First-principles data

* YHf4N6 (Cmcm), (130) surface: the study of adsorption in HSE06+D4 (starting from r2SCAN's structures) ΔE_ads(CO) at the HSE06-D4 level -1.71 eV